First-principles data

AuIn$_2$SnBi [P3m1, trigonal], -1.5% (0001) biaxial strain; HSE12s; calculated band-gap energy 0.00 eV
VW$_2$MnB$_4$ [Pmm2, orthorhombic]; DFT-r2SCAN; shear modulus 215 GPa; Young's modulus of elasticity 521 GPa
TaPt [Cmcm, orthorhombic], (010) plane strained biaxially by +3%, remaining dimensions unchanged; DFT (LDA); DOS within ~0.2 eV of E$_F$ 0.887 states/eV per atom; average electron speed at the Fermi level 3.106 10⁵ m/s
Ta$_2$VRu [P4/mmm, tetragonal]; DFT-r2SCAN; unscreened Drude plasma frequency ħω_p 5.05 eV; lowest bulk plasmon energy 16.44 eV; fraction of incident sunlight absorbed by an opaque specimen 38 %; light transmittance τ$_v$ of a 10 nm layer 13 %; spectral width of the indefinite-permittivity range 0.00 eV; mean ε2 over 800–2500 nm (interband only, no Drude term) 43
Nb3VGa2C2 [P3m1], Ge substituting for Ga (next to 6 Ga, 3 Nb and 3 V), 1 in 8; OFR2; DOS within ~0.4 eV of E$_F$ 0.476 states/eV per atom
Ge$_5$Si$_4$C$_3$ [Pm, monoclinic]; SevenNet-0 (machine-learned potential); isotropic shear modulus μ (Hill approximation) 27.66 GPa; E$_{Hill}$ 72.28 GPa; Poisson's ratio (Voigt–Reuss–Hill average) 0.306; longitudinal wave velocity of the polycrystalline aggregate 4.851 km s⁻¹; polycrystalline transverse sound velocity 2.563 km s⁻¹; Debye temperature (elastic) 333.0 K
Ni$_5$Al$_3$ [Cmmm, orthorhombic]; DFT-r2SCAN; electron–phonon mass-enhancement parameter λ 0.19; partial λ of the lowest three phonon branches relative to λ$_{tot}$ 28 %; superconducting critical temperature T$_c$ 0.00 K; anisotropic T$_c$ 0.00 K; electronic specific heat coefficient γ including electron-phonon enhancement 11 mJ/(K² mol of formula units); DOS at E$_F$ summed over both spin channels 0.47 per eV per atom
CaLa2Ni4In2 [C2/m]; DFT-r2SCAN; atomic volume 21.2 Å^3/atom
Ti$_4$AlC$_3$ [P6$_3$/mmc, hexagonal]; DFT-r2SCAN; unscreened Drude plasma frequency ħω_p 3.01 eV; lowest of the three principal unscreened plasma energies 1.67 eV; lowest bulk plasmon energy 12.15 eV; fraction of incident sunlight absorbed by an opaque specimen 48 %; light transmittance τ$_v$ of a 10 nm layer 24 %; spectral width of the indefinite-permittivity range 0.00 eV
Ru2AsP3 [Pm]; r2SCAN shifted to the HSE06 gap; refractive index for 589 nm light polarised parallel to the b-axis 4.49; index of refraction at 589 nm along a principal axis tilted 38° from a 5.10; principal index of refraction at λ = 589 nm with vibration direction 37° from c 5.24
Ga$_2$Se$_2$S [Cm, monoclinic]; HSE06+D3(BJ); atomic volume 21.3 Å^3/atom
ZrFeCoIn [F-43m, cubic]; PET-OMat-S (machine-learned potential); lowest Γ-point phonon frequency excluding acoustic modes (imaginary reported as negative) 190.0 cm-1
SeI2Br6 [C2/c]; r2SCAN+rVV10; energy above the convex hull 68 meV per atom; cohesive energy 1.66 eV atom⁻¹; volumetric mass density 4.19 g cm⁻³; E$_{form}$ (SOC) -0.052 eV atom⁻¹
Al$_5$As$_2$Sb$_3$ [Cm, monoclinic]; PET-MAD-S 1.6+D3(BJ) (machine-learned potential); polycrystalline transverse sound velocity 2.810 km s⁻¹; Debye temperature (elastic) 312.8 K
Ba$_2$RuH$_6$ [Fm-3m, cubic], T/K = 300; DFT-r2SCAN; phonon frequency below which 50% of the heat is carried 55 cm-1; phonon frequency below which 90% of the heat is carried 103 cm-1
cobalt platinum ruthenium silicide (CoPtRu₂Si₅) [P3m1, No. 156]; r2SCAN+rVV10; atomic volume 14.5 Å^3/atom
LiBaTl$_4$ [Cmcm, orthorhombic]; DFT-r2SCAN; enthalpy of formation -0.33 eV atom⁻¹
chalcopyrite AgInSe2 [I-42d], N on Se's site, in the growth that favours it most; r2SCAN+rVV10 with HSE06 band edges; defect formation energy ΔH$_D$,q (q = 0, E$_F$ = E$_V$) 3.72 eV; defect formation energy ΔH$_D$,q (q = -1, E$_F$ = E$_V$) 3.77 eV
CaZrAs [Cmme, orthorhombic]; DFT-r2SCAN; atomic volume 25.1 Å^3/atom
C$_{14}$H$_{18}$Ag$_2$Br$_4$N$_2$ [P2$_1$/c, monoclinic]; r2SCAN+rVV10; enthalpy of formation -0.15 eV atom⁻¹
YRhZn$_{11}$ [C2/m, monoclinic]; DFT-r2SCAN; optical reflectivity R at 450 nm 54 %; optical reflectivity R at 550 nm 56 %; optical reflectivity R at 633 nm 64 %; optical reflectivity R at 650 nm 65 %
K$_4$Np$_3$TiS$_8$ [R-3m, rhombohedral]; r2SCAN+rVV10; atomic volume 25.5 Å^3/atom
MgFe2(PO4)2 [P1]; r2SCAN+U; density of states effective mass for electrons 12 m_e; effective DOS N$_c$ (T = 300 K) 1.1e+21 cm^-3; energy separation to the next conduction band of the same spin 0.40 eV; valence-band density-of-states effective mass 36 m_e; effective density of states in the valence band at 300 K 5.5e+21 cm^-3; energy separation to the next valence band of the same spin 0.56 eV
EuZnSn [Pnma]; r2SCAN+U; average on-site plus induced spin moment μ$_s$ per Eu 7.05 Bohr magnetons
CsLuNb$_6$Cl$_{18}$ [P-31c, trigonal]; DFT-HSE06; calculated band-gap energy 1.46 eV
zinc-blende ZnS [F-43m], Cl on S's site next to Cl on S's site; DFT-r2SCAN; lowest total energy found for defects 5.39 Å apart minus that of the nearest pair in the +2 charge state -0.12 eV
La$_6$AgIn$_5$, slab cut parallel to the (010) plane, thickness ≈ 8 Å, indexed as {110} in the underlying cubic cell, Sn substituted for the outermost In; DFT-HSE06; calculated band-gap energy 0.00 eV
Ge$_3$F$_8$ [P2$_1$/c, monoclinic]; r2SCAN+rVV10; mean onsite force constant of the germanium atoms 294 N/m; mean onsite force constant of the fluorine atoms 134 N/m
Zr$_2$TaNbGe$_2$ [Immm, orthorhombic]; DFT-r2SCAN; real relative permittivity (n² − k²) at 633 nm 3.9; absorptive part ε$_2$ of the complex permittivity for 633 nm light 23
K$_5$AuP$_2$ (11-20) surface [R-3m, rhombohedral], d$_{slab}$ = 11.1 Å; HISS+SOC; calculated band-gap energy 0.74 eV
TiMn6Si6 [P6/mmm]; DFT-r2SCAN; mean Bader charge on titanium atoms 1.46 e; mean Bader charge on manganese atoms 0.13 e; mean Bader charge on silicon atoms -0.38 e
BiLuO3/BaTi0.25Zr0.75O3 heterojunction, (001) orientation, at the in-plane lattice constant of BaTi0.25Zr0.75O3; a dielectric-dependent hybrid+SOC (remark: this method failed a lab check: barrier for electrons); conduction band offset ΔE$_c$ (positive if lower in BiLuO$_3$) -0.366 eV